DFT results

When ZrTiCN [R3m] is calculated with r²SCAN, the energy above hull is 69 meV/atom, the cohesive energy is 7.15 eV/atom, the states at Fermi level is 0.30 per eV per atom, the unenhanced Sommerfeld coefficient is 2.84 mJ/(mol K²) and the density is 6.11 g/cm³.
We ran r²SCAN+rVV10 on Ba$_{6}$Sb$_{2}$AsTe [P2$_{1}$/c] and found that its energy above hull is 108 meV/atom, its cohesive energy is 3.79 eV/atom, its states at Fermi level is 0.27 per eV per atom, its unenhanced Sommerfeld coefficient is 6.4 mJ/(mol K²), its density is 4.68 g/cm³ and its formation energy with spin-orbit coupling is -1.344 eV/atom.
We ran r²SCAN on Sc$_{6}$CO$_{2}$N$_{2}$ [C2/m] and found that its energy above hull is 13 meV/atom, its cohesive energy is 6.47 eV/atom, its states at Fermi level is 0.28 per eV per atom, its unenhanced Sommerfeld coefficient is 7.2 mJ/(mol K²) and its density is 4.08 g/cm³.
We ran r²SCAN on NbPdCu4 [F-43m] and found that its energy above hull is 16 meV/atom, its cohesive energy is 4.45 eV/atom, its states at Fermi level is 0.73 per eV per atom, its unenhanced Sommerfeld coefficient is 10.38 mJ/(mol K²) and its density is 9.73 g/cm³.